Calculated properties

RuB₂(110)/MgGeAs₂(110) stack; r2SCAN+rVV10 (remark: this method failed a lab check: work of separation); work of separation 1.80 J m⁻²